{"compound": "Sc-Re-Ni compound ScReNi4", "space_group": "F-43m, #216", "method": "HSE06 hybrid DFT", "density of states within about 0.2 eV of the Fermi energy [states/eV per atom]": 0.563, "spin polarization ratio near the Fermi energy [%]": -57.84, "max. atomic spin moment m_s [μ_B]": 1.850}
{"compound": "Rb-K-Sn-Bi compound RbKSn2Bi2", "space_group": "P3m1, #156", "method": "r²SCAN+rVV10", "electron effective mass [m_0]": 0.17}